Formula  Symmetry  Theory  Remark  Result
KRbBi2S4  C2, #5  r2SCAN meta-GGA  -  volume of the unit cell (16 atoms) 510.9 Å³; volume per atom 31.93 Å³
Cu7PtO6  C2/m, #12  r2SCAN+U  -  cell volume V 344.4 Å³; number of atoms in the cell 28; volume per atom 12.30 Å³
MgLu2TiO6  P21/c, #14  SevenNet-l3i5 (machine-learned potential)  -  volume of the conventional unit cell 222.5 Å³; number of formula units Z 2
Ba3TaN3  Cmcm  MACE-MPA-0 (machine-learned potential)  -  unit cell volume (28 atoms) 658.7 Å³
Ga3AlPAs3  R3m, #160  GFN1-xTB (tight binding)  -  volume of the conventional unit cell (hexagonal axes) 552.0 Å³; number of formula units Z 3; volume per atom 23.00 Å³
BeNH (beryllium imide)  P4/nmm, #129  r2SCAN meta-GGA  -  volume of the unit cell 44.16 Å³; number of atoms in the cell 6
Zn3SSe2  Immm, #71  PET-OMat-S (machine-learned potential)  -  unit-cell volume 222.2 Å³; number of formula units Z 2
Li4SCl2  R-3m, #166  r2SCAN meta-GGA  -  unit-cell volume (hexagonal axes) 384.9 Å³; number of atoms in the cell 21
SnO2 (tin(IV) oxide)  Pnma, #62  r2SCAN meta-GGA  -  unit cell volume (12 atoms) 140.1 Å³
FeNi  P3m1, #156  DFT (PBE)  -  unit cell volume 68.01 Å³; number of formula units Z 3; volume per atom 11.34 Å³
Sc2AgSn  Fm-3m  r2SCAN-L  -  cell volume 338.4 Å³; number of formula units Z 4; volume per atom 21.15 Å³
anti-K2NiF4-type Ca4As2O  -  r2SCAN+rVV10  -  cell volume V (14 atoms) 312.6 Å³
hexagonal dicerium trioxide  -  vdW-DF3-opt2  -  cell volume V 75.55 Å³; number of formula units Z 1; volume per atom 15.11 Å³
K2BaSnTe4  I-42m, #121  r2SCAN+rVV10  -  unit cell volume 588.6 Å³; number of atoms in the cell 16
GaGeBi2  Pm, #6  r2SCAN+rVV10  -  cell volume (80 atoms) 2441 Å³
In3PAsSb  Imm2, #44  r2SCAN+D3(BJ)  -  unit cell volume 350.5 Å³; number of atoms in the cell 12
Hf2Pd9Te  P4/mmm  r2SCAN meta-GGA  -  unit-cell volume 194.3 Å³; number of atoms in the cell 12
Hg5ZnSSe5  Pm, #6  DFT (PBE)  -  volume of the unit cell 346.0 Å³; number of atoms in the cell 12
BaSrMgWO6  F-43m, #216  r2SCAN meta-GGA  -  conventional cell volume 517.1 Å³; number of atoms in the cell 40
CdHg3Se4  I-42m, #121  Stillinger-Weber (force field)  -  volume of the unit cell 448.5 Å³; number of formula units Z 2
Pt3AlSi5  Imm2  r2SCAN meta-GGA  -  unit-cell volume 288.0 Å³; number of formula units Z 2; volume per atom 16.00 Å³
Mn2ZrNbO8  Cmmm  r2SCAN+U  -  conventional cell volume 266.4 Å³; number of formula units Z 2
Mg2CdZn3Te6  P3m1, #156  MACE-MPA-0 (machine-learned potential)  -  unit cell volume 308.3 Å³; number of formula units Z 1; volume per atom 25.69 Å³
Nb4Ru  R-3m, #166  rev-vdW-DF2  -  unit cell volume (hexagonal axes) 256.3 Å³; number of atoms in the cell 15
RbCrO3Cl (rubidium chlorochromate)  P21/c, #14  r2SCAN meta-GGA  -  conventional cell volume (24 atoms) 488.9 Å³
Ga4P3As  Amm2, #38  PET-MAD-S 1.6 (machine-learned potential)  -  unit cell volume 333.6 Å³; number of atoms in the cell 16
niobium indium carbide MAX phase  -  r2SCAN meta-GGA  -  unit cell volume 126.6 Å³; number of formula units Z 2
Mg4ZnSe5  R3m, #160  PET-MAD-S 1.6 (machine-learned potential)  -  conventional cell volume (hexagonal axes) 768.7 Å³; number of formula units Z 3
Mn3Cd3O8  C2/m, #12  MACE-MPA-0 (machine-learned potential)  -  unit-cell volume (Z = 2) 359.3 Å³; volume per atom 12.83 Å³
TaNiGa2  P4/mmm  r2SCAN meta-GGA  -  unit cell volume (4 atoms) 56.82 Å³
TiRu3O8  Immm, #71  r2SCAN meta-GGA  -  volume of the conventional unit cell 253.4 Å³; number of atoms in the cell 24; volume per atom 10.56 Å³
YbTe (ytterbium(II) telluride)  Fm-3m, #225  DFT (PBE)  doubtful  unit-cell volume 256.0 Å³; number of formula units Z 4